Cu2NiSiO5 (C2/m, #12) / PBEsol (remark: doubtful: a reported test of magnetic order or of stability may not show what is said of it; other calculations of this phase find no net moment) / magnetic moment: 2.03 μB per formula unit
LaBiCu2S4 (Pc, #7) / r2SCAN / magnetic moment: 0.00 μB per formula unit
CsBaBr3 (R3c) / HSEsol / magnetic moment: 0.00 μB per formula unit
(SF3)(BF4) (F23) / r2SCAN+rVV10 / magnetic moment: 0.00 μB per formula unit
PtGeO3 (Pm) / r2SCAN / magnetic moment: 0.00 μB per formula unit
C15 ZrV2 (Fd-3m, #227) / r2SCANh / magnetic moment: 0.14 μB per formula unit
MoReS2Se2 (P3m1, #156) / r2SCAN (remark: another spin order may be lower) / magnetic moment: 0.77 μB per formula unit
Nb2Mn2FeAl (Cmcm) / r2SCAN (remark: other calculations of this phase find no net moment) / magnetic moment: 3.45 μB per formula unit
TaTi2O6 (P4_2/mnm, #136) / BLYP / magnetic moment: 0.98 μB per formula unit
Rb2MgSiTe2Se2 (P-42_1m, #113) / r2SCAN+rVV10 / magnetic moment: 0.00 μB per formula unit
Fe4PbMn3O12 (Immm) / PBE+U (remark: another spin order may be lower) / magnetic moment: 3.28 μB per formula unit
YThTe4Cl (I4mm) / r2SCAN+rVV10 / magnetic moment: 0.00 μB per formula unit